## Ti3MoRu3Co (P4mm), +3% biaxial strain in the (100) plane
PBEsol+SOC results
near-Fermi-level density of states (DOS, window half-width ≈ 0.2 eV): 0.628 states/eV per atom
maximum atom-resolved spin moment: 1.218 μB
largest orbital moment magnitude on any atom: 0.055 μB

## rhombohedral Ga2PtBa (No. 166)
GGA-PBEsol results
near-Fermi-level density of states (DOS, window half-width ≈ 0.2 eV): 0.796 states/eV per atom
average vF: 4.501 10⁵ m/s
Hill shear modulus: 28.64 GPa
Young's modulus (Voigt–Reuss–Hill average): 75.24 GPa
elastic stiffness constant C11: 140.1 GPa
elastic stiffness constant C12: 65.14 GPa

## tetragonal Ga5IrLa (No. 123)
vdW-DF2 results
near-Fermi-level density of states (DOS, window half-width ≈ 0.2 eV): 0.422 states/eV per atom

## trigonal AlAg2Lu3 (No. 164)
LAK results
near-Fermi-level density of states (DOS, window half-width ≈ 0.2 eV): 0.577 states/eV per atom

## tetragonal CuPt (No. 123), on the lattice of PtPd
DFT-LDA results
near-Fermi-level density of states (DOS, window half-width ≈ 0.2 eV): 1.024 states/eV per atom
average vF: 3.686 10⁵ m/s

## trigonal AgCo2Ru (No. 156)
PBEsol+SOC results
near-Fermi-level density of states (DOS, window half-width ≈ 0.2 eV): 0.981 states/eV per atom
maximum atom-resolved spin moment: 1.708 μB
largest orbital moment magnitude on any atom: 0.104 μB

## tetragonal CdAuLaGe2 (No. 119)
GGA-PBEsol results
near-Fermi-level density of states (DOS, window half-width ≈ 0.2 eV): 0.501 states/eV per atom
elastic stiffness constant C11: 135.8 GPa
elastic stiffness constant C12: 49.64 GPa
elastic stiffness constant C13: 76.07 GPa
elastic stiffness constant C33: 110.6 GPa
elastic stiffness constant C44: -2.77 GPa

## rhombohedral ReRbCl6 (No. 148)
r2SCAN meta-GGA results
near-Fermi-level density of states (DOS, window half-width ≈ 0.2 eV): 0.529 states/eV per atom
DOS spin polarization near EF: 100 %
maximum atom-resolved spin moment: 1.414 μB

## hexagonal Zr4GeCdC2 (No. 187)
HSE06 hybrid DFT results
near-Fermi-level density of states (DOS, window half-width ≈ 0.2 eV): 0.258 states/eV per atom

## Ba2SrCa (P4mm), (110) surface, 6.8 Å film
r2SCAN meta-GGA results
remark: doubtful
near-Fermi-level density of states (DOS, window half-width ≈ 0.2 eV): 1.498 states/eV per atom

## tetragonal Al3Ni2Ir3Ti2 (No. 99)
GGA-PBEsol results
near-Fermi-level density of states (DOS, window half-width ≈ 0.2 eV): 0.667 states/eV per atom

## orthorhombic ZnNiSc2Si2 (No. 25)
r2SCAN+rVV10 results
near-Fermi-level density of states (DOS, window half-width ≈ 0.2 eV): 0.480 states/eV per atom

## orthorhombic AlZn3 (No. 65)
optPBE-vdW results
remark: doubtful
near-Fermi-level density of states (DOS, window half-width ≈ 0.2 eV): 0.289 states/eV per atom

## CmPd3, (111) film, about 7 Å thick, with Zr for the outermost Cm
r2SCAN meta-GGA results
near-Fermi-level density of states (DOS, window half-width ≈ 0.2 eV): 0.470 states/eV per atom
DOS spin polarization near EF: 1.53 %
maximum atom-resolved spin moment: 6.507 μB

## NiPtPdSi3 (P4mm), at 20 GPa
r2SCAN meta-GGA results
near-Fermi-level density of states (DOS, window half-width ≈ 0.2 eV): 0.233 states/eV per atom

## Ag2Cu5 (I4/mmm)
MGGAC results
near-Fermi-level density of states (DOS, window half-width ≈ 0.2 eV): 0.281 states/eV per atom